DFT results

* Cd1 O4 P1 Rb1 [P2₁/m]: r²SCAN RMS atomic displacement (P, a axis, 298 K) 0.089 Å, root-mean-square displacement of phosphorus atoms along b at 298 K 0.110 Å, root mean square atomic displacement (P, ∥ c, 298 K) 0.099 Å, RMS atomic displacement (O, a axis, 298 K) 0.114 Å, root-mean-square displacement of oxygen atoms along b at 298 K 0.138 Å, root mean square atomic displacement (O, ∥ c, 298 K) 0.125 Å
* Au1 Ni2 Pt1 [P4/mmm]: r²SCAN magnetic moment per atom 0.49 Bohr magnetons per atom
* Zn2GaMg [Pmma], +2% uniaxial strain along [001]: MACE-MPA-0 (machine-learned potential) volume 17.3 A^3/atom
* B6 Sc1 Zr2 [P6/mmm], spin-orbit: if heavy: r²SCAN minimum over directions of the phonon-limited resistivity ρ at room temperature (r2SCAN, with SOC correction if any) 6.09 μΩ cm, r2SCAN electrical resistivity anisotropy ratio (max/min, including any SOC correction) 1.25, r2SCAN Ziman electron-phonon resistivity at 77 K, SOC-corrected where applicable 0.26 μΩ cm, relative increase in electron-phonon resistivity with temperature at room temperature in r²SCAN (spin-orbit correction included, if any) 0.532 % per K, Drude relaxation time at room temperature 27.9 fs, r2SCAN plasma frequency 5.18 eV
* InNbO4 [Cmcm]: HSE theoretical band gap 4.91 eV
* Cu2 Ge1 Si1 Te4 [Fmm2]: r2SCAN+rVV10 copper 3d density of states at the Fermi energy per eV per copper atom 0.014, germanium 4s density of states at the Fermi energy per eV per germanium atom 0.024, germanium 4p density of states at the Fermi energy per eV per germanium atom 0.026, silicon 3p density of states at the Fermi energy per eV per silicon atom 0.007, tellurium 5s density of states at the Fermi energy per eV per tellurium atom 0.002, tellurium 5p density of states at the Fermi energy per eV per tellurium atom 0.033
* Al1 Sr2 Zn1 [R3m]: r2SCAN+rVV10 bulk modulus B_0 22 GPa
* La1 Mn1 Ni4 [Cmmm]: r²SCAN La 5d electron count per atom (filled states) 2.6, occupied La 5d band center relative to the Fermi level -2.72 eV, La 4f electron count per atom (filled states) 0.2, occupied La 4f band center relative to the Fermi level -1.80 eV, Mn 3d electron count per atom (filled states) 5.6, occupied Mn 3d band center relative to the Fermi level -2.87 eV